Computed values

* Ni2Al5 (R-3m): PBEsol unit-cell volume (hexagonal axes) 292.0 Å³, number of formula units Z 3
* L12 PtAu3 (Pm-3m): PBEsol volume of the conventional unit cell (4 atoms) 65.80 Å³
* Li2PbTeO6 (C2): r²SCAN+rVV10 conventional cell volume (20 atoms) 240.0 Å³
* zirconium germanate (I41md): r²SCAN cell volume V (Z = 4) 266.9 Å³
* Sn6CO2 (P-31m): r²SCAN+rVV10 unit cell volume (9 atoms) 179.4 Å³
* CrB-type YSi (Cmcm): MS2 unit-cell volume (Z = 4) 171.8 Å³
* rock salt aluminum nitride: WC unit cell volume 66.66 Å³, number of atoms in the cell 8, volume per atom 8.333 Å³
* Pb2UO2(PO4)2 (P-1): r²SCAN unit cell volume 465.9 Å³, number of atoms in the cell 30
* Bi2NiS5 (P21): r²SCAN+rVV10 unit cell volume (Z = 4) 732.2 Å³, volume per atom 22.88 Å³
* HfPt6Sn (Fm-3m): PBE cell volume 530.9 Å³, number of formula units Z 4, volume per atom 16.59 Å³
* RbPrTe2 (R-3m): PBEsol unit-cell volume (hexagonal axes, 12 atoms) 457.5 Å³
* Nd2InTe (R-3m): r²SCAN unit cell volume (hexagonal axes) 390.6 Å³, number of formula units Z 3
* NbS2I2 (P-1): r²SCAN+rVV10 cell volume V (Z = 2) 288.2 Å³
* LaSnGe (Cmcm): r²SCAN+rVV10 cell volume (12 atoms) 325.1 Å³, volume per atom 27.09 Å³
* xenotime terbium phosphate: MS2 unit cell volume (Z = 4) 287.3 Å³
* rock salt magnesium oxide: r²SCAN+D4 unit cell volume 73.18 Å³, number of formula units Z 4